r²SCAN gives K2Li3Bi4 (I4/mmm) a magnetic moment of 0.00 μB per formula unit.
PBE+U predicts that orthorhombic V2Mn2MgO8 (Amm2, no. 38) has a magnetic moment of 0.00 μB per formula unit.
LDA gives orthorhombic Bi2I3Cl3 (Fdd2, no. 43) a magnetic moment of 0.00 μB per formula unit.
r²SCAN predicts that cubic ReMoMn6N8 (F-43m, no. 216) has a magnetic moment of 0.00 μB per formula unit.
PBE gives orthorhombic Co2S3 (cobalt(III) sulfide) (Pbcn, no. 60) a magnetic moment of 0.00 μB per formula unit.
r2SCAN+U predicts that SrCaMnGaO5 (C2) has a magnetic moment of 0.00 μB per formula unit.
PBEsol gives Mn5Ga2Pb (I-4m2) (remark: not the ground state) a magnetic moment of 0.00 μB per formula unit.
r²SCAN gives Ce4PaO10 (I4/m) a magnetic moment of 1.00 μB per formula unit.
HSEsol predicts that ErFeO3 orthoferrite (remark: in its own antiferromagnetic order; 4f moments left out) has a magnetic moment of 0.00 μB per formula unit.
r2SCAN+rVV10 gives trigonal Au2NpCsSb2 (P-3m1, no. 164) a magnetic moment of 4.06 μB per formula unit.
r²SCAN gives rhombohedral Co3Fe3Mn2 (R-3m, no. 166) (remark: another spin order may be lower) a magnetic moment of 20.60 μB per formula unit.
r²SCAN gives orthorhombic SnPtNd (Pnma, no. 62) (remark: 4f moments left out) a magnetic moment of 0.00 μB per formula unit.
PBEsol predicts that orthorhombic Pb2K (Imma, no. 74) has a magnetic moment of 0.00 μB per formula unit.
PBE predicts that cubic CrPbO3 (Pm-3m, no. 221) (remark: not the ground state) has a magnetic moment of 2.0 μB per formula unit.
r2SCAN+U gives tetragonal Mn19PbO20 (I4/m, no. 87) (remark: the magnetic order is undecided) a magnetic moment of 5.00 μB per formula unit.
r2SCAN+rVV10 gives trigonal Bi2Br3Cl3 (P-3, no. 147) a magnetic moment of 0.00 μB per formula unit.